{"compound": "C in place of Ge or Si at the interface of Si0.75Ge0.25 on Si(110)", "system": "0.6×10¹⁴ per cm²", "method": "r2SCAN meta-GGA", "remark": "the alloy is an ordered stand-in", "E(impurity at interface) − E(impurity in bulk Si) [eV]": -0.06, "segregation energy from bulk Si0.75Ge0.25 [eV]": -0.06, "change in the band discontinuities (Si0.75Ge0.25 minus silicon) [eV]": 0.00}
{"compound": "Pt in place of Ti at the interface of TiSi(101) on Si(001)", "system": "0.84×10¹⁴ per cm²", "method": "r2SCAN meta-GGA", "remark": "another sort of site lies lower; an idealized interface; this method failed its lab check", "segregation energy from bulk TiSi [eV]": -0.46, "change in the conduction-band Schottky barrier with dopant segregation (doped − undoped) [eV]": 0.00}
{"compound": "Te in place of Ge or Si at the interface of SiO2 on Si0.75Ge0.25(001)", "system": "0.83×10¹⁴ per cm²", "method": "r2SCAN meta-GGA", "remark": "another sort of site lies lower; an idealized interface; this method failed its lab check", "segregation energy from bulk Si0.75Ge0.25 [eV]": -0.22, "upward shift of the SiO2 band edges relative to those of Si0.75Ge0.25 caused by the dopant [eV]": 0.13}
{"compound": "Te_Si substitutional impurity at the NiSi(100)∥Si(111) interface", "system": "incorporated dose: 1.3x10^14 at/cm2", "method": "HSE06 hybrid DFT", "remark": "the contact is strongly strained; the reference site may not be converged; an idealized interface; the same calculation in r2SCAN failed its lab check", "E(impurity at interface) − E(impurity in bulk Si) [eV]": -1.81, "segregation energy from bulk NiSi [eV]": -1.22, "solute partitioning energy from silicon into NiSi [eV]": -0.59}
{"compound": "P_Si substitutional impurity at the Er3Si5(11-21)∥Si(001) interface", "system": "incorporated dose: 1.69x10^14 at/cm2", "method": "r2SCAN meta-GGA", "remark": "the reference site may not be converged; a lone dopant may differ; an idealized interface; this method failed its lab check", "E(impurity at interface) − E(impurity in bulk Si) [eV]": -1.34, "segregation energy from bulk Er3Si5 [eV]": -0.54, "solute partitioning energy from silicon into Er3Si5 [eV]": -0.81}
{"compound": "B_Ge or B_Si at the Ge/Si(001) interface", "system": "incorporated dose: 0.84x10^14 at/cm2", "method": "r2SCAN meta-GGA", "E(impurity at interface) − E(impurity in bulk Si) [eV]": -0.31, "E(impurity at interface) − E(impurity in bulk Ge) [eV]": 0.09}
{"compound": "Cu as an interstitial at the interface of In0.5Ga0.5P on GaAs(001)", "system": "1.56×10¹⁴ per cm²", "method": "HSE06 hybrid DFT", "segregation energy from bulk GaAs [eV]": -0.08, "segregation energy from bulk In0.5Ga0.5P [eV]": 0.07, "ΔE for solute transfer (bulk GaAs → bulk In0.5Ga0.5P) [eV]": -0.16}
{"compound": "S in place of Si at the interface of C49-TiSi2(010) on Si(001)", "system": "1.69×10¹⁴ per cm²", "method": "r2SCAN meta-GGA", "remark": "a nearly equal site gives another shift; the contact is strongly strained; the reference site may not be converged; an idealized interface; this method failed its lab check", "E(impurity at interface) − E(impurity in bulk Si) [eV]": -3.31, "dopant energy at the interface minus that in bulk C49-TiSi2 [eV]": -2.49, "energy change on moving the impurity from the interior of Si to the interior of C49-TiSi2 [eV]": -0.82}
{"compound": "Ti in place of Ni at the interface of NiGe(010) on Ge(001)", "system": "1.55×10¹⁴ per cm²", "method": "r2SCAN meta-GGA", "remark": "an idealized interface; this method failed its lab check", "segregation energy from bulk NiGe [eV]": -0.85}
{"compound": "F as an interstitial at the interface of In0.25Ga0.75N on GaN(0001)", "system": "2.85×10¹⁴ per cm²", "method": "r2SCAN meta-GGA", "segregation energy from bulk GaN [eV]": -0.65, "segregation energy from bulk In0.25Ga0.75N [eV]": 0.03, "ΔE for solute transfer (bulk GaN → bulk In0.25Ga0.75N) [eV]": -0.69}
{"compound": "interfacial arsenic impurity on silicon lattice sites, CoSi2(001) on Si(001), with half a monolayer of cobalt", "system": "incorporated dose: 0.84x10^14 at/cm2", "method": "r2SCAN meta-GGA", "remark": "a nearly equal site gives another shift; the contact is strongly strained; the reference site may not be converged; an idealized interface; this method failed its lab check", "E(impurity at interface) − E(impurity in bulk Si) [eV]": -0.68, "segregation energy from bulk CoSi2 [eV]": -0.97}
{"compound": "Ge_Ga at the NiAl(001)/GaAs(001) interface", "system": "incorporated dose: 0.78x10^14 at/cm2", "method": "r2SCAN meta-GGA", "remark": "the reference site may not be converged; an idealized interface; this method failed its lab check on Si and Ge", "segregation energy from bulk GaAs [eV]": -0.61}